crystal  space group  system  theory  result  measured
cubic Sc$_{3}$BSn  Pm$\bar{3}$m, No. 221  cell parameters taken from Sc$_{3}$BPb  LDA  shear modulus (Hill average) 74.49 GPa; Young's modulus (Hill average) 174.7 GPa; elastic constant C11 209.9 GPa; elastic constant C12 28.35 GPa; elastic constant C44 65.24 GPa; Poisson's ratio (Hill average) 0.172  -
orthorhombic CdTe (cadmium telluride)  Cmc2$_{1}$, No. 36  -  PET-OMAD-S (machine-learned potential)  shear modulus (Hill average) 13.02 GPa; Young's modulus (Hill average) 35.27 GPa; Poisson's ratio (Hill average) 0.355; longitudinal speed of sound in a polycrystal 3.152 km/s; transverse speed of sound in a polycrystal 1.496 km/s; elastic Debye temperature 154.3 K  CdTe (F-43m): shear modulus 13.9 GPa (polycrystal), Debye temperature 162.7 K (single crystal, from elastic constants); CdTe (cubic, F-43m): Young's modulus 36.52 GPa; CdTe (zincblende, F-43m): Poisson's ratio 0.41, longitudinal speed of sound 3.35 km/s, transverse speed of sound 1.7 km/s (300 K)